First-principles data

C$_{18}$H$_{28}$N$_{4}$O$_{2}$S$_{2}$Si in P$\bar{1}$ by r²SCAN+rVV10 shifted to the HSE06 gap → RI at 589 nm (33° from the c axis) 1.66, refractive index for 589 nm light polarised at an angle of 25° to the a-axis 1.79, refractive index at 589 nm in a direction 42° from the b axis 1.89
tetragonal NbP(101) on orthorhombic W$_{2}$C(111) by r²SCAN+rVV10 → ideal work of separation (W$_{sep}$) 4.08 J/m², shortest nearest-neighbour distance across the interface 2.34 Å, contact potential difference 1.15 eV